r²SCAN+SOC predicts that a Pt₂CuZn(112̄0) slab (space group R3̄m, no. 166) (t_film = 6.9 Å) has a workfunction of 4.69 eV.
r²SCAN predicts that a Ta₅Nb₄Fe(001) slab (space group P4/mmm, no. 123) (Nb-terminated, with Ta, Nb and Ta beneath) has a workfunction of 3.73 eV.
r²SCAN predicts that an AlTi₄N₃ MAX phase(0001) slab (Al-terminated, with Ti beneath) has a workfunction of 4.05 eV.
BEEF-vdW predicts that the (010) surface of LaCo2Ga5 (space group Immm) (13.7 Å film) has a workfunction of 4.17 eV.
PBEsol predicts that a NbNi₂Al₅(100) slab (space group I4/mmm, no. 139) (t_film = 9.8 Å) has a workfunction of 4.51 eV.
r²SCAN gives a Ti₆Ru₇Al₁₆(100) slab (space group Fm3̄m, no. 225) (Ti₄Ru₃-terminated, with 4 Al beneath) a workfunction of 3.82 eV.
r²SCAN predicts that a NiPt₃(101̄0) slab (space group P6₃/mmc, no. 194) (terminated by 2 Pt, with NiPt beneath) has a workfunction of 5.28 eV.
r²SCAN predicts that the (001) surface of CaSc4Rh5 (space group P4/mmm) (ending in half a plane of Ca over Rh) has a workfunction of 2.34 eV.
r²SCAN gives a fluorite-type holmium dihydride(100) slab (terminated by a half-occupied layer of Ho, with 2 H beneath) a workfunction of 2.82 eV.
PBEsol gives a SnCdSe₂(110) slab (space group P4/mmm, no. 123) (t_film = 8.7 Å) a workfunction of 4.21 eV.
MVS gives a Sc₆IrAg₅(010) slab (space group Cmmm, no. 65) (t_film = 7.1 Å) a workfunction of 3.73 eV.
r²SCAN predicts that a Mn₁₁Pd₂₁(100) slab (space group P4/mmm, no. 123) (Mn₄Pd₄-terminated, with MnPd₇ beneath) has a workfunction of 4.48 eV.
PBEsol gives a V₆CSb₂Te₂(022̄1) slab (space group R3̄m, no. 166) a workfunction of 4.01 eV.
PBEsol predicts that a (110) slab of Sr₃Pd₂Ge₄ (slab thickness of about 8 Å, indexed in the ordered cell, Pd atoms nearest the surface replaced with Pt) has a workfunction of 3.53 eV.
LDA gives a TiRhCoSn(110) slab (space group F4̄3m, no. 216) (t_film = 8.7 Å) (remark: not the ground state; doubtful) a workfunction of 4.26 eV.
r²SCAN gives a BaLa₈Ir₄(110) slab (space group C2/m, no. 12) (t_film = 4.1 Å) a workfunction of 2.57 eV.
r²SCAN gives a Ta₃Al(111) slab (space group Pm3̄n, no. 223) a workfunction of 3.96 eV.
r²SCAN gives an AuCu3-type YSn₃(110) slab (space group Pm3̄m, no. 221) (terminated by a half-occupied layer of YSn, with 2 Sn beneath) a workfunction of 3.69 eV.
r²SCAN gives the (001) surface of Sr2MgReO6 (space group I4/m) (ending in half a plane of Sr2O2 over MgReO4) a workfunction of 1.66 eV.
r²SCAN+rVV10 predicts that a Bi₃Te₂Se₂(001) slab (space group C2/m, no. 12) has a workfunction of 4.06 eV.
r²SCAN predicts that the (411) surface of Ti4Ni4Si7 (space group I4/mmm) (no spin) has a workfunction of 4.72 eV.
r²SCAN predicts that the (100) surface of LaMg4Co (space group Pmma) (ending in half a plane of LaMgCo over Mg) has a workfunction of 3.01 eV.
r²SCAN predicts that a Hf₂NbIn(001) slab (space group P4/mmm, no. 123) (Hf-terminated, with Nb beneath) has a workfunction of 3.23 eV.
r²SCAN predicts that a Sr₂AuIn₅(021) slab (space group Cmcm, no. 63) has a workfunction of 3.10 eV.